Simulation summary

formula & symmetry & functional & result \\
\hline
Ag2 Cd1 Se2 Si1 Te2 & C2 & r²SCAN+rVV10 and r²SCAN & electron Frohlich coupling 0.277; electron polaron binding 5.7 meV; electron polaron mass 0.12 m_e; mean longitudinal polar phonon 20 meV \\
Ag2 Cd1 S3 Se1 Si1 & Cm & r²SCAN & electron Frohlich coupling 0.556; electron polaron binding 16 meV; electron polaron mass 0.22 m_e; hole Frohlich coupling 1.38; hole polaron binding 40 meV; hole polaron mass 1.5 m_e \\
MgS2O7 (magnesium pyrosulfate) & P-1 & r²SCAN & electron Frohlich coupling 2.49; electron polaron binding 188 meV; electron polaron mass 1.0 m_e; hole Frohlich coupling 11.8; mean longitudinal polar phonon 73 meV \\
C1 F1 La1 N2 & Cmcm & r²SCAN & electron Frohlich coupling 2.99; electron polaron binding 156 meV; electron polaron mass 1.8 m_e; hole Frohlich coupling 3.03; hole polaron binding 156 meV; hole polaron mass 1.8 m_e \\
Cs1 Dy1 Mo2 O8 & P2/c & r²SCAN & electron Frohlich coupling 7.17; hole Frohlich coupling 7.79; mean longitudinal polar phonon 38 meV \\
Ba1 Ga1 H5 & P21 & r²SCAN & electron Frohlich coupling 1.91; electron polaron binding 147 meV; electron polaron mass 0.94 m_e; hole Frohlich coupling 2.34; hole polaron binding 180 meV; hole polaron mass 1.7 m_e \\
C7H7MgNO6 & C2/c & r²SCAN+rVV10 and r²SCAN & electron Frohlich coupling 4.08; electron polaron binding 258 meV; hole Frohlich coupling 5.47; hole polaron binding 344 meV; mean longitudinal polar phonon 60 meV \\
Ag2GaBO4 & I-4 & r²SCAN & electron Frohlich coupling 1.25; electron polaron binding 69 meV; electron polaron mass 0.40 m_e; mean longitudinal polar phonon 55 meV \\